Simulation summary

formula; space group; functional; real part of the relative permittivity at 633 nm; ε2 at 633 nm
NiRh₂InC; No. 123; DFT (r2SCAN); 2.3; 15